Simulation summary

Crystal  Symmetry  Theory  Result
ScNi  Pm-3m  PBEsol  mean surface energy of the equilibrium shape 1.521 J/m²; flatness of the equilibrium shape 1; elongation of the equilibrium shape 1; sphericity of the equilibrium shape 0.93; formation energy of a 5 nm particle -0.316 eV per atom
wurtzite BeTe  P63mc  r²SCAN+rVV10  mean surface energy of the equilibrium shape 0.65 J/m²; flatness of the equilibrium shape 1
AlFe$_{8}$  R$\bar{3}$, No. 148  r2SCAN  mean surface energy of the equilibrium shape 2.46 J/m²; flatness of the equilibrium shape 1; elongation of the equilibrium shape 1.01; sphericity of the equilibrium shape 0.97; formation energy of a 5 nm particle 0.134 eV per atom